Computed values

K3AsF6Cl2 (space group C2/m) by DFT (r2SCAN) => average QTAIM charge of K 0.88 e, average QTAIM charge of As 3.26 e, average QTAIM charge of Cl -0.84 e, average QTAIM charge of F -0.71 e
Sc3As2 (space group Pnma) by DFT (r2SCAN) => average QTAIM charge of Sc 1.36 e, average QTAIM charge of As -2.03 e
SnZn2Sc5 (space group I4/mcm) by DFT (r2SCAN) => average QTAIM charge of Sc 1.33 e, average QTAIM charge of Zn -1.97 e, average QTAIM charge of Sn -2.42 e
C11H9ClN4OS2 (space group P-1) by r2SCAN+rVV10 => average QTAIM charge of C 0.26 e, average QTAIM charge of H 0.15 e, average QTAIM charge of O -1.24 e, average QTAIM charge of N -0.80 e, average QTAIM charge of S 0.28 e, average QTAIM charge of Cl -0.26 e
Fe3CrV2P6O24 (space group P1) by r2SCAN+U => average QTAIM charge of Fe 2.04 e, average QTAIM charge of Cr 2.00 e, average QTAIM charge of V 2.07 e, average QTAIM charge of P 3.90 e, average QTAIM charge of O -1.49 e
KCr(SeO4)2 (space group C2/m) by DFT (r2SCAN) => average QTAIM charge of K 0.91 e, average QTAIM charge of Cr 1.97 e, average QTAIM charge of Se 2.99 e, average QTAIM charge of O -1.11 e
Co2FeTi (space group P4/mmm) by DFT (r2SCAN) => average QTAIM charge of Ti 1.32 e, average QTAIM charge of Fe 0.17 e, average QTAIM charge of Co -0.74 e
silver fluoride (AgF) (space group P63/mmc) by DFT (r2SCAN) => average QTAIM charge of Ag 0.75 e, average QTAIM charge of F -0.75 e
CaPdZnGa2 (space group I-4m2) by DFT (r2SCAN) => average QTAIM charge of Ca 1.42 e, average QTAIM charge of Pd -0.86 e, average QTAIM charge of Zn -0.09 e, average QTAIM charge of Ga -0.24 e
aspartic acid (C4H7NO4) (space group P21) by r2SCAN+rVV10 => average QTAIM charge of C 0.94 e, average QTAIM charge of H 0.35 e, average QTAIM charge of O -1.26 e, average QTAIM charge of N -1.18 e
Al3RuY3Si2 (space group P-62m) by DFT (r2SCAN) => average QTAIM charge of Y 1.60 e, average QTAIM charge of Ru -3.56 e, average QTAIM charge of Al 1.11 e, average QTAIM charge of Si -2.30 e
InAu8Ge2 (space group C2/m) by DFT (r2SCAN) => average QTAIM charge of Au -0.23 e, average QTAIM charge of In 0.92 e, average QTAIM charge of Ge 0.44 e